First-principles data

With r²SCAN+rVV10, we obtain for cubic FrTlCl$_3$ (Fm$\bar{3}$m) a DOS effective mass m$_d$* of the conduction band of 0.85 m0, a conduction-band effective DOS at room temperature of 2e+19 cm^-3, an energy difference between the first and second conduction bands of 4.18 eV, an effective hole mass of 0.61 m0, a valence-band density-of-states effective mass of 3.5 m0 and an effective density of states in the valence band at room temperature of 1.7e+20 cm^-3. Calculations on rhombohedral SrPb$_2$P$_2$ (R$\bar{3}$m) with r²SCAN+rVV10 yield a DOS effective mass m$_d$* of the conduction band of 0.19 m0, a conduction-band effective DOS at room temperature of 2e+18 cm^-3, an energy difference between the first and second conduction bands of 1.61 eV, an effective hole mass of 0.29 m0, a valence-band density-of-states effective mass of 0.27 m0 and an effective density of states in the valence band at room temperature of 3.5e+18 cm^-3. Calculations on triclinic MgTi$_8$O$_{16}$ (P1) with r²SCAN+U yield a DOS effective mass m$_d$* of the conduction band of 5.6 m0, a conduction-band effective DOS at room temperature of 3.3e+20 cm^-3, a spacing of the two lowest conduction bands in the spin channel of the CBM of 0.02 eV, an absolute energy difference between the majority- and minority-spin conduction band edges of 0.08 eV, an effective hole mass of 5.9 m0 and a valence-band density-of-states effective mass of 3.5 m0. Calculations on YWN3 (C2/m) with r2SCAN yield a DOS effective mass m$_d$* of the conduction band of 1.6 m0, a conduction-band effective DOS at room temperature of 5e+19 cm^-3, an energy difference between the first and second conduction bands of 1.92 eV, an effective hole mass of 1.7 m0, a valence-band density-of-states effective mass of 5.1 m0 and an effective density of states in the valence band at room temperature of 2.9e+20 cm^-3.